First-principles data

Task: estimate the r2SCAN+rVV10 result for HgGdKTe3 (Cmcm).
Answer: total spin moment 0.00 μB per formula unit

Q: What does r2SCAN+rVV10 give for AuReHf2 (Fm-3m)?
A: The total magnetic moment is 0.00 μB per formula unit.